## CaScRh3Si [R-3m]
DFT-r2SCAN results
ρ: 7.14 g/cm3
energy relative to competing phases: 47 meV atom⁻¹
cohesive energy per atom: 5.37 eV per atom
DOS at the Fermi level: 0.51 per eV per atom

## Ce3TiBi5 [P6_3/mcm]
a learned potential, at 300 K with vibrations, on a structure that the potential relaxed and DFT didn't results
finite-temperature volume V at 300 K (MLIP, vibrations included): 28.46 Å3/atom